Ba2Ag2TeSeF2 [P4mm]
functional: r²SCAN
Fröhlich α (electrons): 1.60
polaron binding energy E_pol (electron): 39 meV
electron effective mass including polaronic renormalisation: 0.43 m0
dimensionless Fröhlich hole–phonon coupling constant: 3.10
Eb (hole polaron): 80 meV

RbKOs2O8 [I-4m2]
functional: r²SCAN
VBM offset between the two spin channels: 3.29 eV
energy of the other spin channel's band edge above the conduction band minimum: 0.25 eV

Nb2RuB2 [P4/mnc], 99Ru Mössbauer spectrum
functional: r²SCAN
Ru IS vs. Ru metal: -0.04 mm/s
Ru quadrupole coupling constant: -0.20 mm/s
electric field gradient Vzz at Ru: -2.62 ×10²¹ V/m²
η of the EFG at Ru: 0.00

Tc2As3 [P-1]
functional: r²SCAN
NN Tc–As separation: 2.42 Å
shortest As–As bond length: 2.46 Å

UPd5Al2 [I4/mmm], (100) face
functional: r²SCAN
vacuum work function: 4.2 eV

MgScZr [I4mm]
functional: r²SCAN
C13: 47.74 GPa
C33: 78.10 GPa
C44: 55.71 GPa
Poisson's ratio (Voigt–Reuss–Hill average): 0.253
polycrystalline P-wave velocity: 5.347 km s⁻¹
speed of sound (shear waves, polycrystal): 3.076 km s⁻¹

NpTi2O6 [C2/m]
functional: r2SCAN+U
D_calc: 6.37 g cm⁻³
decomposition energy ΔEd (compound minus competing phases): -12 meV atom⁻¹

Zr4V3CrGe4 [C2/m], under an applied pressure of 15 GPa
functional: PBEsol
lowest zone-centre optic mode frequency (negative when imaginary): -35.80 cm⁻¹

Mn2Pt3Ni2 [Cm]
functional: optPBE-vdW
density of states within about 0.2 eV of the Fermi energy: 1.226 states/eV per atom
spin polarisation in the vicinity of the Fermi level: -17.65 %
maximum spin magnetic moment on a single atom: 3.590 μB

Ti3Rh2Ag [P4/mmm]
functional: PBEsol
C33: 192.2 GPa
C44: 61.89 GPa
maximum spin magnetic moment on a single atom: 0.279 μB
direction-averaged Drude plasma frequency: 4.483 eV
unscreened plasma energy in the basal plane: 4.665 eV
c-axis unscreened plasma energy: 4.095 eV

MnGeSb2O8 [Cmmm]
functional: HSE06
remark: not the ground state
cell volume per atom: 11 Å³ per atom

La2Co3Al9 [C2/c]
functional: r²SCAN
number of electrons in occupied 3p states per Al atom: 2.1
occupied Al 3p band center relative to the Fermi level: -3.17 eV

La3SnO [Pm-3m]
functional: PBEsol
remark: without LO-TO splitting
top zone-centre optical mode: 369 cm⁻¹

Ba3Mg2Au4 [C2/m]
functional: r²SCAN
shear modulus G: 11.5 GPa
Young's modulus (Y): 31.1 GPa
negative ratio of transverse to axial strain: 0.36
D_calc: 7.87 g cm⁻³
B: 34.1 GPa
universal anisotropy factor AU: 2.3

K2SrOsO6 [I4/m]
functional: r²SCAN
valence-band separation Ev1 − Ev2: 0.00 eV

ScMgZr4 [P21/m]
functional: r²SCAN
calculated energy gap: 0.0 eV